VHfS2Se2 (P-3m1) by LDA (VWN) (remark: another spin order may be lower) → net moment per formula unit 1.08 μB
AlCuPt (#10) by DFT (r2SCAN) → net moment per formula unit 0.00 μB